Simulation summary

## HfSi2 contact on Ge(110)
r²SCAN results
interfacial energy σ: 0.84 J m⁻²

## Cd on Ge(110)
r²SCAN results
interfacial energy σ: 0.64 J m⁻²

## Zr2Ag contact on Si(110)
r²SCAN results
interfacial energy σ: -0.95 J m⁻²

## RuSb on AlGaN2(0001)
r²SCAN results
interfacial energy σ: 1.67 J m⁻²

## CoAl contact on GaSb(001)
r²SCAN results
interfacial energy σ: 1.38 J m⁻²

## NbB on Ga2AsSb(001)
r²SCAN results
interfacial energy σ: 1.77 J m⁻²

## Re contact on CdS(000-1)
r²SCAN results
interfacial energy σ: 1.00 J m⁻²

## NiGe contact on AlGaSb2(001)
r²SCAN results
interfacial energy σ: 0.78 J m⁻²

## Re contact on InGaP2(001)
r²SCAN results
interfacial energy σ: 1.20 J m⁻²

## BaGe6 contact on diamond(110)
r²SCAN results
interfacial energy σ: 3.51 J m⁻²

## Lu5Si3 on Si(001), with segregated Se
r²SCAN results
interfacial energy σ: 0.56 J m⁻²

## YZn12 contact on 4H-SiC(0001)
r²SCAN results
interfacial energy σ: 1.93 J m⁻²

## ErSi contact on Si(111), with H segregated at the interface
r²SCAN results
interfacial energy σ: 0.80 J m⁻²

## Y contact on Si(001)
r²SCAN results
interfacial energy σ: -2.05 J m⁻²

## Ca2N on Si(001)
r²SCAN results
interfacial energy σ: 0.50 J m⁻²

## PdSi contact on Si(001), with As segregated at the interface
r²SCAN results
interfacial energy σ: 0.96 J m⁻²

## V3Rh contact on AlGaAs2(110)
r²SCAN results
interfacial energy σ: 1.02 J m⁻²

## ScSi on Cd2SeTe(110)
r²SCAN results
interfacial energy σ: -0.52 J m⁻²

## YAg contact on GaAs(001)
r²SCAN results
interfacial energy σ: -1.28 J m⁻²

## α-FeSi2 contact on Si(001), with Ge segregated at the interface
r²SCAN results
interfacial energy σ: 1.23 J m⁻²

## Pt contact on InAs(110)
r²SCAN results
interfacial energy σ: -0.279 J m⁻²

## ScIn3 contact on Si(110)
r²SCAN results
interfacial energy σ: 0.67 J m⁻²

## Ag3Sb contact on GaN(10-10)
r²SCAN results
interfacial energy σ: 1.44 J m⁻²

## ErSi contact on InAlP2(001)
r²SCAN results
interfacial energy σ: -0.82 J m⁻²